formula & symmetry & functional & result \\
\hline
TiCo$_2$Zn & Fm$\bar{3}$m, No. 225 & r²SCAN & average volume of titanium atoms by Bader partitioning 9.3 Å3; average volume of cobalt atoms by Bader partitioning 13.7 Å3; average volume of zinc atoms by Bader partitioning 12.1 Å3 \\
ScPd$_6$Ag & P4/mmm, No. 123 & r²SCAN & average volume of scandium atoms by Bader partitioning 9.7 Å3; average volume of palladium atoms by Bader partitioning 16.7 Å3; average volume of silver atoms by Bader partitioning 15.1 Å3 \\
Ti3Pd4Au2 & P-1 & r²SCAN & average volume of titanium atoms by Bader partitioning 10.0 Å3; average volume of palladium atoms by Bader partitioning 17.7 Å3; average volume of gold atoms by Bader partitioning 20.0 Å3 \\
Ti$_2$Fe$_3$ & I4/mmm, No. 139 & r²SCAN & average volume of titanium atoms by Bader partitioning 10.0 Å3; average volume of iron atoms by Bader partitioning 15.1 Å3 \\
Th3P4-type Th$_3$Sb$_4$ & - & r²SCAN+rVV10 & average volume of thorium atoms by Bader partitioning 24.3 Å3; average volume of antimony atoms by Bader partitioning 34.1 Å3 \\
Y$_8$CAs$_3$Se$_3$ & R$\bar{3}$m, No. 166 & r²SCAN+rVV10 & average volume of yttrium atoms by Bader partitioning 18.3 Å3; average volume of carbon atoms by Bader partitioning 22.6 Å3; average volume of arsenic atoms by Bader partitioning 34.1 Å3; average volume of selenium atoms by Bader partitioning 32.9 Å3 \\
C$_7$H$_5$BF$_2$O$_3$ & P2$_1$/c, No. 14 & r²SCAN+rVV10 & average volume of carbon atoms by Bader partitioning 9.7 Å3; average volume of hydrogen atoms by Bader partitioning 4.2 Å3; average volume of boron atoms by Bader partitioning 2.0 Å3; average volume of oxygen atoms by Bader partitioning 17.7 Å3; average volume of fluorine atoms by Bader partitioning 14.4 Å3 \\
Bi$_2$ScO$_4$F & P4/mmm, No. 123 & r²SCAN & average volume of bismuth atoms by Bader partitioning 19.7 Å3; average volume of scandium atoms by Bader partitioning 8.5 Å3; average volume of oxygen atoms by Bader partitioning 12.5 Å3; average volume of fluorine atoms by Bader partitioning 17.2 Å3 \\
MnInWO$_6$ & P4$_2$nm, No. 102 & r²SCAN+U & average volume of manganese atoms by Bader partitioning 7.8 Å3; average volume of indium atoms by Bader partitioning 11.4 Å3; average volume of tungsten atoms by Bader partitioning 8.6 Å3; average volume of oxygen atoms by Bader partitioning 12.8 Å3 \\
Sc$_6$CoIn$_2$ & P$\bar{6}$2m, No. 189 & r²SCAN & average volume of scandium atoms by Bader partitioning 14.5 Å3; average volume of cobalt atoms by Bader partitioning 33.9 Å3; average volume of indium atoms by Bader partitioning 39.4 Å3 \\
AgAu$_4$Zn$_7$ & P$\bar{1}$, No. 2 & r²SCAN & average volume of silver atoms by Bader partitioning 18.8 Å3; average volume of gold atoms by Bader partitioning 21.1 Å3; average volume of zinc atoms by Bader partitioning 13.1 Å3 \\
Sc$_3$ZrCo$_8$ & R3m, No. 160 & r²SCAN & average volume of scandium atoms by Bader partitioning 10.6 Å3; average volume of zirconium atoms by Bader partitioning 14.1 Å3; average volume of cobalt atoms by Bader partitioning 14.8 Å3 \\
Y$_2$CTe & R3m, No. 160 & r²SCAN & average volume of yttrium atoms by Bader partitioning 15.5 Å3; average volume of carbon atoms by Bader partitioning 22.3 Å3; average volume of tellurium atoms by Bader partitioning 36.4 Å3 \\
Ba$_2$Sc$_3$Sn$_4$ & P2$_1$/c, No. 14 & r²SCAN & average volume of barium atoms by Bader partitioning 27.9 Å3; average volume of scandium atoms by Bader partitioning 14.8 Å3; average volume of tin atoms by Bader partitioning 41.6 Å3 \\
BaSc$_2$P$_2$ & I4/mmm, No. 139 & r²SCAN+rVV10 & average volume of barium atoms by Bader partitioning 29.2 Å3; average volume of scandium atoms by Bader partitioning 12.7 Å3; average volume of phosphorus atoms by Bader partitioning 35.4 Å3 \\
Na$_3$CeBr$_6$ & C2, No. 5 & r²SCAN+U & average volume of sodium atoms by Bader partitioning 9.8 Å3; average volume of cerium atoms by Bader partitioning 20.9 Å3; average volume of bromine atoms by Bader partitioning 44.4 Å3 \\
AlSnAsO6 & P-31c & r²SCAN & average volume of aluminum atoms by Bader partitioning 3.1 Å3; average volume of tin atoms by Bader partitioning 10.0 Å3; average volume of arsenic atoms by Bader partitioning 5.7 Å3; average volume of oxygen atoms by Bader partitioning 11.6 Å3 \\
MgRh$_4$Sn$_2$ & R$\bar{3}$m, No. 166 & r²SCAN & average volume of magnesium atoms by Bader partitioning 4.9 Å3; average volume of rhodium atoms by Bader partitioning 19.9 Å3; average volume of tin atoms by Bader partitioning 16.2 Å3 \\
V$_3$SnC & Cmcm, No. 63 & r²SCAN & average volume of vanadium atoms by Bader partitioning 11.0 Å3; average volume of tin atoms by Bader partitioning 24.3 Å3; average volume of carbon atoms by Bader partitioning 11.5 Å3 \\
Rb$_2$CdP$_2$S$_6$ & P2$_1$/c, No. 14 & r²SCAN+rVV10 & average volume of rubidium atoms by Bader partitioning 28.4 Å3; average volume of cadmium atoms by Bader partitioning 17.2 Å3; average volume of phosphorus atoms by Bader partitioning 10.7 Å3; average volume of sulfur atoms by Bader partitioning 31.8 Å3 \\
TlMnHfS$_3$ & Cmcm, No. 63 & r²SCAN & average volume of thallium atoms by Bader partitioning 28.6 Å3; average volume of manganese atoms by Bader partitioning 12.2 Å3; average volume of hafnium atoms by Bader partitioning 12.9 Å3; average volume of sulfur atoms by Bader partitioning 26.1 Å3 \\
CrRh6Ga & P4/mmm & r²SCAN & average volume of chromium atoms by Bader partitioning 9.4 Å3; average volume of rhodium atoms by Bader partitioning 14.7 Å3; average volume of gallium atoms by Bader partitioning 11.0 Å3 \\
RbK2ZrF7 & Cm, no. 8 & r²SCAN & average volume of rubidium atoms by Bader partitioning 26.4 Å3; average volume of potassium atoms by Bader partitioning 19.6 Å3; average volume of zirconium atoms by Bader partitioning 9.8 Å3; average volume of fluorine atoms by Bader partitioning 16.4 Å3 \\
MgNi$_5$As$_2$ & Immm, No. 71 & r²SCAN & average volume of magnesium atoms by Bader partitioning 6.2 Å3; average volume of nickel atoms by Bader partitioning 12.9 Å3; average volume of arsenic atoms by Bader partitioning 17.4 Å3 \\
KCdSeF & P6$_3$mc, No. 186 & r²SCAN+rVV10 & average volume of potassium atoms by Bader partitioning 20.7 Å3; average volume of cadmium atoms by Bader partitioning 21.5 Å3; average volume of selenium atoms by Bader partitioning 36.7 Å3; average volume of fluorine atoms by Bader partitioning 18.3 Å3 \\
Ba$_2$MnSe$_4$ & Pnma, No. 62 & r²SCAN+rVV10 & average volume of barium atoms by Bader partitioning 27.3 Å3; average volume of manganese atoms by Bader partitioning 12.4 Å3; average volume of selenium atoms by Bader partitioning 33.7 Å3 \\
Y$_5$Al$_2$Sn & I4/mcm, No. 140 & r²SCAN & average volume of yttrium atoms by Bader partitioning 20.3 Å3; average volume of aluminum atoms by Bader partitioning 35.3 Å3; average volume of tin atoms by Bader partitioning 46.1 Å3 \\
HfPt$_5$Sb & P4/mmm, No. 123 & r²SCAN & average volume of hafnium atoms by Bader partitioning 11.3 Å3; average volume of platinum atoms by Bader partitioning 18.9 Å3; average volume of antimony atoms by Bader partitioning 17.6 Å3 \\
Nb2MnAl3 & P63/mmc & r²SCAN & average volume of niobium atoms by Bader partitioning 17.6 Å3; average volume of manganese atoms by Bader partitioning 18.1 Å3; average volume of aluminum atoms by Bader partitioning 13.3 Å3 \\
Mg$_2$AgGa & P4/mmm, No. 123 & r²SCAN & average volume of magnesium atoms by Bader partitioning 6.4 Å3; average volume of silver atoms by Bader partitioning 30.3 Å3; average volume of gallium atoms by Bader partitioning 30.1 Å3 \\
Cu$_2$InTeS$_2$ & Cc, No. 9 & r²SCAN & average volume of copper atoms by Bader partitioning 14.7 Å3; average volume of indium atoms by Bader partitioning 20.1 Å3; average volume of tellurium atoms by Bader partitioning 34.3 Å3; average volume of sulfur atoms by Bader partitioning 25.3 Å3 \\
C$_{14}$H$_{22}$ & P2$_1$/c, No. 14 & r²SCAN+rVV10 & average volume of carbon atoms by Bader partitioning 9.5 Å3; average volume of hydrogen atoms by Bader partitioning 6.9 Å3 \\